Calculations on Ba6Se3TeS2 in No. 12 (-3% equibiaxial strain in (001), other strain components zero) with r2SCAN yield a lowest zone-center optical phonon frequency (negative if imaginary) of 48.26 cm⁻¹, an average high-frequency dielectric constant of 4.923 and a polarization-averaged long-wavelength refractive index of 2.219.
Calculations on Sr2In2Bi2P in C2/m with r²SCAN+rVV10 yield an average Bader volume per Sr atom of 21.5 Å³, an average Bader volume per In atom of 26.5 Å³, an average Bader volume per Bi atom of 42.5 Å³ and an average Bader volume per P atom of 33.0 Å³.
Calculations on the (210) surface of MgS in F-43m (ending in half a plane of S over Mg) with r2SCAN yield an average surface energy of the two slab faces of 0.91 J m-2, a filled surface-state level above Ev of 0.76 eV, an unoccupied surface-state position below the conduction band edge of 0.21 eV and an isotropic part of the mean tensile surface stress of 0.6 N/m.
With HSE06, we obtain for Mg2Zn2As3 in C2/m a computed smallest direct gap of 0.70 eV and a computed energy gap including spin-orbit interaction of 0.54 eV.
Calculations on Al4Y4O11 in No. 1 with HSE06 yield a computed smallest direct gap of 3.00 eV and a computed energy gap including spin-orbit interaction of 2.76 eV.
With r2SCAN, we obtain for Mn2LaSiN in No. 63 a K0 of 96 GPa.
With r2SCAN, we obtain for Mg5Rh2Au in Pbam a DOS(EF) (with SOC) of 0.47 per eV per atom.
Calculations on YCo2RhSi2 in Imma with r2SCAN yield a K0 of 187 GPa.